DFT results

formula	symmetry	theory	result
Sr$_2$Ir$_3$CuSb$_4$	P-4m2	r²SCAN	volume of the conventional unit cell (10 atoms) 223.3 Å³
M'-YTaO4	P2/c	LDA	conventional cell volume 141.1 Å³; number of atoms in the cell 12